- BaY2S4 [Pnma], (101) surface: DFT-r2SCAN surface energy σ 0.8 J/m²
- BiLa<sub>2</sub>O<sub>2</sub> [I4/mmm]: DFT-r2SCAN shear modulus 32 GPa, modulus of elasticity 82 GPa
- HgMnSe<sub>2</sub> [R-3m]: LDA+SOC magnetic moment 0.6 μ_B/atom
- Mg<sub>2</sub>Se<sub>2</sub>Sn<sub>3</sub>Te<sub>3</sub> [Immm], ε<sub>biax</sub> = +0.75% in the (001) plane: DFT-PBEsol strain energy 0.931 meV per atom, half-trace of the in-plane stress tensor (compression negative) 0.733 GPa
- Cu<sub>6</sub>Sn<sub>5</sub> [C2/c]: DFT-r2SCAN density 8.33 g/cm3, energy above the convex hull of competing phases 19 meV per atom, cohesion energy 3.59 eV atom⁻¹, N(E<sub>F</sub>) 0.30 per eV per atom; vs expt.: Cu6Sn5 (NiAs type, P63/mmc): density 8.28 g/cm³
- Ca<sub>3</sub>Cl<sub>2</sub>O<sub>4</sub>Si [P2<sub>1</sub>/c]: DFT-r2SCAN largest ω<sub>LO</sub> among the polar modes 1012 cm⁻¹
- Br<sub>3</sub>Cs<sub>2</sub>FPb [Immm]: r²SCAN+rVV10 average Cs Bader charge 0.86 e, average Pb Bader charge 1.34 e, average Br Bader charge -0.75 e, average F Bader charge -0.82 e
- BC<sub>3</sub>K<sub>2</sub>N<sub>3</sub> [Fdd2], P<sub>N</sub> (5-fold site), substitution level 1/12: DFT-PBEsol ΔE<sub>sub</sub> 2.1 eV
- InS<sub>12</sub>V<sub>9</sub> [R-3]: DFT-r2SCAN atomic volume 18 A^3/atom
- Ag<sub>2</sub>Al [P2<sub>1</sub>/m]: DFT-r2SCAN optical absorption per unit volume of a small spherical particle in water between 400 and 700 nm 15 μm²/μm³, optical absorption per unit volume of a small spherical particle in water between 700 and 1350 nm 3.4 μm²/μm³
- RuIn3 [P42/mnm], on the r2SCAN structure: r²SCANh calculated band gap 0.7 eV
- Cs2RbCd2F7 [I4/mmm]: DFT-r2SCAN atomic volume 19 A^3/atom
- Lu<sub>2</sub>OsPd [P4/mmm]: DFT-r2SCAN intensity reflection coefficient at 450 nm 47 %, intensity reflection coefficient at 550 nm 52 %, intensity reflection coefficient at 633 nm 52 %, intensity reflection coefficient at 650 nm 53 %
- P-62m TaN(10-11)/Cmce KO(111) junction: r²SCAN+rVV10 shortest interatomic distance across the interface 1.92 Å, interface dipole barrier 2.41 eV
- beryl (Al<sub>2</sub>Be<sub>3</sub>O<sub>18</sub>Si<sub>6</sub>): DFT-r2SCAN formation energy from the elements -3.1 eV atom⁻¹; vs expt.: formation enthalpy -9007 kJ/mol (beryl, 298 K)
- BaMnH9 [P63/mmc]: DFT-r2SCAN formation energy from the elements -0.2 eV atom⁻¹
- amorphous Si89Al11 oxynitride with 85% N: r²SCAN+rVV10 (remark: a learned potential made the glass) harmonic specific heat at 500 K 0.960 J/(g K), harmonic specific heat at 600 K 1.03 J/(g K)
- F-43m BN(110)/Fd-3m Ge(111) junction, lattice match 3: r²SCAN+rVV10 work of interfacial separation 0.843 J/m², shortest interatomic distance across the interface 2.18 Å, interface dipole barrier 0.406 eV
- BiPtSc [F-43m], (110) slab, terminated by BiPtSc over BiPtSc: DFT-r2SCAN scalar surface stress ½ Tr f (positive if tensile) 1.4 N/m
- Cs3BrCl2 [P-3m1]: r²SCAN+rVV10 atomic volume 43 A^3/atom
- Ag<sub>2</sub>CaIn, film, in (10-10) orientation,, slab thickness of about 8 Å, surface indexed in the ordered cell: DFT-r2SCAN electronic DOS in a window of about ±0.2 eV centered on the Fermi energy 0.562 states/eV per atom
- Mg<sub>14</sub>MnO<sub>16</sub>V [P4/mmm]: DFT-HSE06 largest absolute integrated magnetization in any Mn atomic sphere 4.16 μB, largest absolute integrated magnetization in any V atomic sphere 2.20 μB
- ordered CrAs<sub>0.25</sub>P<sub>0.75</sub> [Pmm2]: DFT-r2SCAN C11 205 GPa, C12 89.2 GPa, C13 47.2 GPa, C22 183 GPa, C23 79.9 GPa, C33 155 GPa
- Fm-3m Co<sub>2</sub>FeAl(111)/Fm-3m K<sub>2</sub>SnCl<sub>6</sub>(111) junction: r²SCAN+rVV10 shortest interatomic distance across the interface 2.37 Å, interface dipole barrier 0.14 eV
- NaCl-type SYb: LAK formation energy from the elements -2.4 eV atom⁻¹; vs expt.: formation enthalpy -97.9 kcal/mol (298 K)
- ordered Cs<sub>0.5</sub>Rb<sub>0.5</sub>CdP [P-3m1], Sb<sub>P</sub>, substitution level 1/8: r²SCAN+rVV10 ΔE<sub>sub</sub> 0.1 eV
- BiLaO<sub>6</sub>Pb<sub>2</sub> [R-3]: DFT-r2SCAN harmonic mean of the directional hole effective masses 2.309 mₑ
- BaSi on Ge(111): r²SCAN with HSE06 band edges φ<sub>Bn</sub> 0.617 eV, φ<sub>Bp</sub> 0.0358 eV
- ordered BaScAuTe<sub>2.5</sub>Se<sub>0.5</sub> [Pm]: PET-MAD-S 1.6 (machine-learned potential) formation energy from the elements -1.4 eV atom⁻¹
- C<sub>9</sub>H<sub>11</sub>N<sub>3</sub>S<sub>2</sub> [P-1]: r²SCAN+rVV10 average electron effective mass 1.90 mₑ
- Sc3MgGa2 [P-3m1]: DFT-r2SCAN Fermi-level DOS projected onto Sc 3d orbitals (per eV per Sc atom) 0.90, Fermi-level DOS projected onto Ga 4s orbitals (per eV per Ga atom) 0.018, Fermi-level DOS projected onto Ga 4p orbitals (per eV per Ga atom) 0.16
- Cu<sub>2</sub>HgSeSnTe<sub>3</sub> [Cm]: HSE06 with spin–orbit coupling thermoelectric power of the undoped crystal at 300 K -145 μV/K, thermoelectric power of the undoped crystal at 600 K -113 μV/K, thermoelectric power of the undoped crystal at 900 K -95 μV/K